{"formula": "lithium selenide (Li3Se4)", "sg": "P-1", "xc": "Meep, on r2SCAN+rVV10 with the gap of HSE06", "193 nm extinction ratio as a wire-grid polarizer [dB]": 34.7, "wire-grid transmittance T at λ = 193 nm [%]": 30}
{"formula": "KSrB5O9", "sg": "P21/c", "xc": "r2SCAN", "number of 3p electrons per potassium atom in filled states": 6.0, "occupied K 3p band center relative to the valence band maximum [eV]": -11.05, "number of 2p electrons per boron atom in filled states": 1.1, "occupied B 2p band center relative to the valence band maximum [eV]": -5.05, "number of 2p electrons per oxygen atom in filled states": 5.0, "occupied O 2p band center relative to the valence band maximum [eV]": -2.93}
{"formula": "TlBiMnF6", "sg": "P-31c", "xc": "r2SCAN with spin–orbit coupling", "magnetocrystalline anisotropy K [MJ/m³]": 0.094, "magnetic anisotropy ΔE [meV per magnetic atom]": 0.10, "anisotropy field [T]": 0.71, "magnetic hardness parameter": 1.03, "upper bound on (BH)_max [kJ/m³]": 22, "spin-only magnetisation [T]": 0.33}
{"formula": "GeSi2As3", "sg": "C2/m", "case": "negative charge carriers (e⁻)", "xc": "r2SCAN with spin–orbit coupling", "remark": "The undoped crystal's own electrons and holes change the coefficient by 10 μV/K or more up to 10¹⁸ per cm³ at 900 K, and the second set's often at heavier doping and lower temperature too. Those values hang on the gap, and on giving electrons and holes the same relaxation time. r2SCAN usually makes a gap too narrow. HSE06 gives these bands a gap of 1.24 eV", "maximum S²σ/τ at 300 K [×10¹⁰ W/(m K² s)]": 9.6, "maximum S²σ/τ at 600 K [×10¹⁰ W/(m K² s)]": 25, "maximum S²σ/τ at 900 K [×10¹⁰ W/(m K² s)]": 45}